DFT results

r²SCAN predicts that CoNi2 (C2/m) has a principal component of the electric field gradient at the cobalt site of -2.32 ×10²¹ V/m², a cobalt electric field gradient (EFG) asymmetry parameter of 0.78, a Co quadrupolar coupling magnitude of 23.6 MHz and a highest zero-field quadrupole resonance frequency of the Co nuclei of 4.72 MHz.
HSE06 gives CuMn7(PO4)12 (P1) a largest sphere-integrated Mn moment magnitude of 2.63 μB, a largest sphere-integrated Cu moment magnitude of 1.02 μB and a largest sphere-integrated O moment magnitude of 0.24 μB.
PBEsol predicts that LiPbNO (R3m) (remark: without LO-TO splitting) has a highest-frequency Γ mode without LO–TO splitting of 549 cm-1.
r²SCAN predicts that CrRh2Sn (I4/mmm) (-2% uniaxial strain along [110]) has an atomic volume of 15.0 A^3/atom.
HSE06 gives CoCu7 (P21/m) (remark: doubtful: it includes the strain energy of another functional's geometry) a heat of formation of 0.05 eV/atom.
r²SCAN predicts that SrLaPdPt (Amm2) has a bulk elastic modulus of 57 GPa.
r2SCAN with HSE06 band edges gives an O self-interstitial (O_i) in Ba2Bi2O5 (P21/c) (in the growth that favours it most) (remark: further charges may be stable) a formation energy (EF = Eg/2) of 1.04 eV.
HSE06+D3(BJ) gives ZrSn2S6 (R-3) a theoretical smallest direct gap of 1.716 eV, a hole eff. mass (directional harmonic avg.) of 0.561 mₑ, a Hill shear modulus of 24.32 GPa, an isotropic Young's modulus in the Voigt–Reuss–Hill (VRH) scheme of 61.02 GPa, an elastic constant C11 of 127.0 GPa and an elastic constant C12 of 39.80 GPa.